Task: estimate the r²SCAN + SOC result for C14H6AgN7O3 [Cm].
Answer: σ/τ (undoped, best-conducting axis, 900 K) 0.0024 ×10¹⁸ per Ω m s, electrical conductivity divided by relaxation time (undoped, second-best conducting axis, 900 K) 0.00015 ×10¹⁸ per Ω m s and undoped electrical conductivity over relaxation time along the third principal axis at 900 K 2.6e-05 ×10¹⁸ per Ω m s

Task: estimate the HSE06 + SOC result for orthorhombic CuAlTeSe [I2₁2₁2₁, #24].
Answer: intrinsic electrical conductivity divided by the relaxation time at 900 K 0.00011 ×10¹⁸ per Ω m s

Q: What does HSE06 + SOC give for cubic La₄Ge₃ [I4̄3d, #220]?
A: The intrinsic electrical conductivity divided by the relaxation time at 300 K is 4.5 ×10¹⁸ per Ω m s, the intrinsic electrical conductivity divided by the relaxation time at 600 K is 7.7 ×10¹⁸ per Ω m s and the intrinsic electrical conductivity divided by the relaxation time at 900 K is 12 ×10¹⁸ per Ω m s.

Q: What does r²SCAN + SOC give for AgAuTeSe3 [P21/m] (remark: The undoped crystal's own electrons and holes change the coefficient by 10 μV/K or more up to 10¹⁹ per cm³ at 300 K, up to 10²⁰ at 600 K and up to 10²⁰ at 900 K, and the second set's often at heavier doping and lower temperature too. Those values hang on the overlap, and on giving electrons and holes the same relaxation time. r2SCAN can close a real gap. HSE06 gives these bands a gap of 0.28 eV)?
A: The undoped electrical conductivity over relaxation time along the third principal axis at 300 K is 1.2 ×10¹⁸ per Ω m s, the undoped electrical conductivity over relaxation time along the third principal axis at 600 K is 3.0 ×10¹⁸ per Ω m s and the undoped electrical conductivity over relaxation time along the third principal axis at 900 K is 5.3 ×10¹⁸ per Ω m s.